[SevenNet-0 (machine-learned potential)] LiO6Sn2Ti [I4/m, tetragonal]: unit cell volume (Z = 2) = 236.8 Å³, volume per atom = 11.84 Å³
[HISS+SOC] As2LaNi [P4/nmm, tetragonal]: unit cell volume = 162.4 Å³, number of atoms in the cell = 8
[DFT (r2SCAN)] BO4SrY [Pnma, orthorhombic]: unit cell volume = 383.3 Å³, number of atoms in the cell = 28
[DFT (r2SCAN)] AlB6BiO18Sr6 [R-3, rhombohedral]: unit cell volume (hexagonal axes) = 1186 Å³, number of atoms in the cell = 96
[DFT (r2SCAN)] CoMnNb [Imma, orthorhombic]: unit cell volume (12 atoms) = 160.2 Å³
[PBEsol+D3] Ge3PbSiSn7 [P3m1, trigonal]: unit cell volume (12 atoms) = 363.7 Å³, volume per atom = 30.31 Å³
[r2SCAN+U] B2MnO4 [Ama2, orthorhombic]: unit cell volume = 236.3 Å³, number of formula units Z = 4
[GAM] zinc polonide [P6_3mc, hexagonal]: unit cell volume (4 atoms) = 144.0 Å³
[DFT-LDA] Al2Pt3Rh3 [Pmmm, orthorhombic]: unit cell volume (8 atoms) = 109.8 Å³
[DFT (PBEsol)] CsFeP [P4/nmm]: unit cell volume = 173.9 Å³, number of atoms in the cell = 6
[DFT (PBEsol)] Ge2MoSi4Ti2 [C222, orthorhombic]: unit cell volume (18 atoms) = 254.7 Å³
[MACE-MPA-0 (machine-learned potential)] BaHf2O6Pb [Pmm2, orthorhombic]: unit cell volume (10 atoms) = 147.6 Å³, volume per atom = 14.76 Å³
[PET-OMat-S (machine-learned potential)] Ag3AlS4 [Amm2, orthorhombic]: unit cell volume = 359.2 Å³, number of atoms in the cell = 16
[r2SCAN+rVV10] BiCs2Te3Tl [P2_13, cubic]: unit cell volume = 1229 Å³, number of formula units Z = 4
[hybrid DFT (HSE06)] Al2Bi3Cs3GaH3 [R3, rhombohedral]: unit cell volume (hexagonal axes) = 1093 Å³, number of formula units Z = 3
[MACE-MPA-0 (machine-learned potential)] CoCu2Ni [R-3m, rhombohedral]: unit cell volume (hexagonal axes) = 136.4 Å³, number of atoms in the cell = 12, volume per atom = 11.36 Å³